First-principles data

formula & space group & system & method & mean specific surface energy [J m-2] & filled surface-state level above Ev [eV] & half the trace of the mean surface stress tensor (tensile positive) [N/m] \\
\hline
monoclinic C4H4CdN4O6 (001) surface & P21/c & outermost layer O (out of CHO), subsurface O, N (out of HN), O (out of HO) and O and, on the other side, outermost layer H (out of HO), subsurface H (out of HN), N, C, N, CH (out of CHO), C, H, C, C, H, C, CHO, N, O, C, N, HN, HO, O, N, Cd, O, 2 O, O, Cd, N, O, HO, HN, N, C, O, N and CHO & r²SCAN+rVV10 & 0.34 & 0.80 & 0.2 \\